Simulation summary

With PBEsol, we obtain for C4 Ta1 Ti4 V3 [R3m, rhombohedral] a unit cell volume (hexagonal axes, 36 atoms) of 436.3 Å³.
Calculations on Ba2 O6 Sn1 Th1 [R-3, rhombohedral] with r2SCAN yield a unit cell volume (hexagonal axes) of 486.9 Å³ and a number of atoms in the cell of 30.
Calculations on In4GaAs2Bi3 [I-4m2] with PBE yield a unit cell volume (20 atoms) of 686.5 Å³ and a volume per atom of 34.32 Å³.
With HISS+SOC, we obtain for N1 Sc1 Ti1 [P-6m2, hexagonal] a unit cell volume of 82.08 Å³ and a number of formula units Z of 2.
Calculations on Cu2 Se1 [Cmcm, orthorhombic] with PBEsol yield a unit cell volume (12 atoms) of 204.2 Å³.
Calculations on Ge1 S5 Y7 [Cmcm, orthorhombic] with r2SCAN yield a unit cell volume (Z = 4) of 1170 Å³ and a volume per atom of 22.50 Å³.
With SevenNet-0 (machine-learned potential), we obtain for ordered Sc2Ta0.5Nb0.5Co3 [I4/mmm, tetragonal] a unit cell volume (24 atoms) of 360.9 Å³.
With MACE-MPA-0 (machine-learned potential), we obtain for cubic perovskite AgMgF3 [Pm-3m] a unit cell volume (Z = 1) of 62.99 Å³.
With r2SCAN, we obtain for Ga1 Mg1 Rh1 [P-62m, hexagonal] a unit cell volume (Z = 3) of 145.6 Å³ and a volume per atom of 16.18 Å³.
Calculations on Sn3 Sr1 Te4 [Pm-3m, cubic] with PET-OMAD-S (machine-learned potential) yield a unit cell volume (Z = 1) of 260.0 Å³.
Calculations on Ge1 Sn1 Te2 [Cm, monoclinic] with PET-OMat-S (machine-learned potential) yield a unit cell volume of 246.8 Å³ and a number of formula units Z of 2.
Calculations on As3 Cu1 Sn2 [Cc, monoclinic] with optB86b-vdW yield a unit cell volume (Z = 4) of 620.9 Å³.
Calculations on S2 Zr1 [P42/nmc, tetragonal] with PBE yield a unit cell volume of 125.6 Å³, a number of formula units Z of 2 and a volume per atom of 20.93 Å³.
With PBE+D3(BJ), we obtain for ordered MoS0.5Se1.5 [P-3m1, trigonal] a unit cell volume (12 atoms) of 229.2 Å³.
With LDA, we obtain for N3 W2 [P63/mmc, hexagonal] a unit cell volume (Z = 2) of 107.3 Å³ and a volume per atom of 10.73 Å³.
With TM, we obtain for C2 K1 Pt1 Rb1 [P3m1, trigonal] a unit cell volume (5 atoms) of 122.8 Å³ and a volume per atom of 24.55 Å³.